Simulation summary

compound & space group & functional & result \\
\hline
monoclinic CsAg$_2$AuS$_2$ & #12 & r2SCAN+rVV10 & crystallographic density D$_x$ 5.97 g/cm³; energy relative to competing phases 5 meV per atom; E$_{coh}$ per atom 3.36 eV atom⁻¹ \\
In2GaAl2P2As3 & Pm & PBEsol & crystallographic density D$_x$ 4.465 g/cm³; mean NN distance 2.442 Å; a 7.046 Å; lattice constant b 4.076 Å; c lattice constant 16.74 Å; lattice parameter β (conventional cell) 98.10 degrees \\
tetragonal Th$_2$RhC$_2$ & #139 & r²SCAN & crystallographic density D$_x$ 10.95 g/cm³; energy relative to competing phases 127 meV per atom; E$_{coh}$ per atom 7.02 eV atom⁻¹; electronic density of states at the Fermi level N(E$_F$) 0.78 per eV per atom \\
tetragonal KPt$_4$BAs$_2$ & #123 & r²SCAN & crystallographic density D$_x$ 10.84 g/cm³; E$_{coh}$ per atom 4.81 eV atom⁻¹; electronic density of states at the Fermi level N(E$_F$) 0.24 per eV per atom \\
monoclinic LiFe$_3$O$_5$ & #9 & PBE & crystallographic density D$_x$ 3.66 g/cm³; energy relative to competing phases 31 meV per atom; E$_{coh}$ per atom 4.98 eV atom⁻¹ \\
Na3InP2 & I-42d & r²SCAN & crystallographic density D$_x$ 2.95 g/cm³; energy relative to competing phases 22 meV per atom; E$_{coh}$ per atom 2.58 eV atom⁻¹ \\
tetragonal HfSnO$_4$ & #141 & PBEsol & crystallographic density D$_x$ 7.785 g/cm³; mean NN distance 1.967 Å; a 6.734 Å; c lattice constant 6.795 Å; mean Sn-site bond distance (CN = 4) 1.942 Å \\
NaInPb6 & P-6m2 & r²SCAN & crystallographic density D$_x$ 9.61 g/cm³; energy relative to competing phases 24 meV per atom; E$_{coh}$ per atom 2.61 eV atom⁻¹; electronic density of states at the Fermi level N(E$_F$) 0.46 per eV per atom \\
YNiO3 & R-3 & r2SCAN+U+rVV10 & crystallographic density D$_x$ 6.24 g/cm³; energy relative to competing phases 42 meV per atom \\
cubic Li$_3$VS$_4$ & #215 & r²SCAN & crystallographic density D$_x$ 1.59 g/cm³; energy relative to competing phases -6 meV per atom; E$_{coh}$ per atom 3.91 eV atom⁻¹ \\
tetragonal La$_2$Co$_3$Si$_3$ & #129 & r²SCAN & crystallographic density D$_x$ 6.28 g/cm³; energy relative to competing phases 13 meV per atom; E$_{coh}$ per atom 5.14 eV atom⁻¹; electronic density of states at the Fermi level N(E$_F$) 0.67 per eV per atom \\
tetragonal BaMg$_2$Hg$_2$ & #139 & PBEsol & crystallographic density D$_x$ 7.11 g/cm³; electronic density of states at the Fermi level N(E$_F$) 0.63 per eV per atom \\
monoclinic La$_2$Cu$_4$O$_7$ & #12 & r2SCAN+rVV10 & crystallographic density D$_x$ 5.97 g/cm³; E$_{coh}$ per atom 5.28 eV atom⁻¹ \\
tetragonal In$_2$SnTe$_4$ & #97 & r2SCAN+rVV10 & crystallographic density D$_x$ 6.10 g/cm³; energy relative to competing phases 77 meV per atom; E$_{coh}$ per atom 2.98 eV atom⁻¹ \\
Mg3Pd3SnSb2 & P3m1 & PBEsol & crystallographic density D$_x$ 6.78 g/cm³; electronic density of states at the Fermi level N(E$_F$) 0.38 per eV per atom \\
tetragonal NaIrPb & #129 & r²SCAN & crystallographic density D$_x$ 10.17 g/cm³; energy relative to competing phases 131 meV per atom; E$_{coh}$ per atom 3.72 eV atom⁻¹; electronic density of states at the Fermi level N(E$_F$) 0.17 per eV per atom \\